Zn2GeSiP4 (space group I-4, no. 82), holes; HSE06 with spin–orbit coupling; S at carrier concentration 1e+18 cm⁻³ and T = 300 K: 504 μV K⁻¹; S at carrier concentration 1e+19 cm⁻³ and T = 300 K: 314 μV K⁻¹; S at carrier concentration 1e+20 cm⁻³ and T = 300 K: 153 μV K⁻¹; S at carrier concentration 1e+21 cm⁻³ and T = 300 K: 46 μV K⁻¹
Mg4Pt15Zn (space group P4/mmm, no. 123); r2SCAN meta-GGA; hyperbolic bandwidth: 0.00 eV; absorptive part ε2 of the interband dielectric function averaged from 800 to 2500 nm: 34